Computed values

We ran DFT (r2SCAN) on the (0001) surface plane of trigonal BaSn2 (P-3m1) and found that its work function Φ is 1.5 eV.
When the (110) surface plane of cubic NiAlP (F-43m) (15.4 Å thick film) is calculated with DFT-LDA, the work function Φ is 4.6 eV.
When the (001) surface of AgInBi (Immm) (5.9 Å film) is calculated with vdW-DF3-opt1, the work function Φ is 4.4 eV.
We ran v2-sregTM on the (110) surface plane of orthorhombic CaCuO2 (Cmmm) (18.9 Å thick film) and found that its work function Φ is 5.7 eV.
We ran DFT (r2SCAN) on the (10-11) surface plane of hexagonal CeNi2Al3 (P6/mmm) (top layer CeAl2, then Ni) and found that its work function Φ is 3.5 eV.
When the (001) surface plane of tetragonal Y3HfRh4 (P4/mmm) (top layer half a layer of Y, then Rh) is calculated with DFT (r2SCAN), the work function Φ is 2.2 eV.
When the (010) surface plane of monoclinic Hf5ZrN5 (C2/m) is calculated with DFT (r2SCAN), the work function Φ is 2.7 eV.
When the (0001) surface plane of rhombohedral CeY2Fe9 (R-3m) is calculated with DFT (r2SCAN), the work function Φ is 2.9 eV.
We ran DFT (r2SCAN) on the (130) surface plane of orthorhombic Ta3CoB3 (Cmcm) and found that its work function Φ is 4.6 eV.
We ran DFT (r2SCAN) on the (021) surface of WP2 (Cmc21) (ending in half a plane of P over P and W) and found that its work function Φ is 5.1 eV.
When the (10-11) surface plane of rhombohedral YCo12B6 (R-3m) (top layer half a layer of Y, then 2 Co) is calculated with DFT (r2SCAN), the work function Φ is 4.0 eV.
We ran DFT (r2SCAN) on the (010) surface plane of monoclinic MoO2 and found that its work function Φ is 5.5 eV. In the lab, MoO2 (P21/c) shows a work function of 5.9 eV (photoemission spectroscopy).
When the (100) surface plane of tetragonal BaCuSi (P4/nmm) (10.4 Å thick film) is calculated with DFT (r2SCAN), the work function Φ is 2.7 eV.
We ran DFT (PBEsol) on a slab cut parallel to the (101) plane of Nb4CrSi3 (approximately 9 Å thick, with Ta on the outermost Nb sites) and found that its work function Φ is 4.3 eV.
When the (110) surface plane of tetragonal Hf4RuZn3 (P4/mmm) (4.6 Å thick film) is calculated with DFT (PBEsol), the work function Φ is 4.3 eV.
When the (110) surface plane of tetragonal LaFe4Al8 (I4/mmm) (top layer LaFe2, then 2 Al) is calculated with DFT (r2SCAN), the work function Φ is 3.1 eV.